DFT results

Task: estimate the r²SCAN result for Co₃Ga in No. 225.
Answer: total spin moment 5.01 μB per formula unit

Q: What does r2SCAN+rVV10 give for EuSn₂I₆ in No. 166?
A: The total spin moment is 7.00 μB per formula unit.

Q: What does r²SCAN give for K₅Np₃O₁₂ in No. 189?
A: The total spin moment is 2.0 μB per formula unit.

Q: What does TPSSh give for C₁₆H₂₄I₄CuN₂ in No. 5 (remark: another spin order may be lower)?
A: The total spin moment is 1.00 μB per formula unit.

Q: What does GGA-PBEsol give for Mn2IrNi3Ga2 in P-4m2?
A: The total spin moment is 7.79 μB per formula unit.

Q: What does rSCAN give for PbFCl-type praseodymium oxide chloride in No. 129 (remark: other calculations of this phase find no net moment)?
A: The total spin moment is 2.00 μB per formula unit.

Task: estimate the HSE12 result for Ni₇Ge in No. 225.
Answer: total spin moment 5.53 μB per formula unit

Task: estimate the GGA-PBEsol result for Mn₄CoNi₇Al₄ in No. 215 (remark: another spin order may be lower).
Answer: total spin moment 16.42 μB per formula unit

Q: What does r²SCAN give for NiRh₂Sb₃Te₃ in No. 14?
A: The total spin moment is 0.00 μB per formula unit.

Q: What does r2SCAN+rVV10 give for C₁₃H₁₃CuKN₂O₃S in No. 2?
A: The total spin moment is 1.00 μB per formula unit.

Task: estimate the r²SCAN result for ScNi₂In in No. 225.
Answer: total spin moment 0.00 μB per formula unit

Q: What does GGA-PBEsol give for YNi3Mn2 in P6/mmm (remark: another spin order may be lower)?
A: The total spin moment is 7.33 μB per formula unit.

Q: What does r²SCAN give for Zr₃Ru in No. 121?
A: The total spin moment is 0.00 μB per formula unit.

Q: What does optB86b-vdW give for FrOsF₆ in No. 166 (remark: other calculations of this phase find no net moment)?
A: The total spin moment is 3.00 μB per formula unit.

Task: estimate the GGA-PBEsol result for Ba4TiCoO8 in Cmmm (remark: another spin order may be lower).
Answer: total spin moment 1.00 μB per formula unit

Task: estimate the r2SCAN+D4 result for Si₃F₁₀ in No. 8.
Answer: total spin moment 0.00 μB per formula unit